[DFT-r2SCAN] CdCoTb₄ (F4̄3m): superconducting transition temperature for μ* = 0.10 without 4f moments = 1.1 K, superconducting transition temperature for μ* = 0.16 without 4f moments = 0.32 K
[DFT-r2SCAN] PrTl (Pm3̄m): superconducting transition temperature for μ* = 0.10 without 4f moments = 0.00 K, superconducting transition temperature for μ* = 0.16 without 4f moments = 0.00 K